Ga2TeSe (space group R3m) was studied in PBE+D3(BJ), where its volume of the conventional unit cell (hexagonal axes) equals 326.0 Å³ and its number of formula units Z equals 3. Within GGA-PBE, the zirconium niobium carbide ZrNbC2 (space group R-3m) is found to have a volume of the conventional unit cell (hexagonal axes) of 145.0 Å³, a number of formula units Z of 3 and a volume per atom of 12.08 Å³. Within r²SCAN, monoclinic Ga2S3 (space group Cc) is found to have a volume of the conventional unit cell (20 atoms) of 439.4 Å³. Al1 Br1 Cu1 I3 (space group Cm) was studied in PBE+D3(BJ), where its volume of the conventional unit cell (Z = 2) equals 352.6 Å³ and its volume per atom equals 29.39 Å³. the Ti-Tc-Rh compound Ti3TcRh2 (space group P4/mmm) was studied in r²SCAN, where its volume of the conventional unit cell (6 atoms) equals 88.38 Å³. Within GGA-PBEsol, the vanadium titanium tin carbide VTiSn2C4 (space group P3m1) is found to have a volume of the conventional unit cell of 111.9 Å³, a number of atoms in the cell of 8 and a volume per atom of 13.99 Å³. Within HSE, Mg8Pt4Pd2ZnIn (space group P2/m) is found to have a volume of the conventional unit cell of 263.6 Å³, a number of atoms in the cell of 16 and a volume per atom of 16.48 Å³. the strontium silicide SrSi2 (space group P6/mmm) was studied in GGA-PBEsol, where its volume of the conventional unit cell equals 66.33 Å³ and its number of atoms in the cell equals 3.